Computed values

## hcp hafnium (space group P6$_{3}$/mmc, #194), +1% biaxial strain parallel to (10-10)
PBEsol results
room-temperature resistivity: 32 μΩ·cm
observed: unstrained Hf (P63/mmc): resistivity 30.6 μΩ cm (bulk)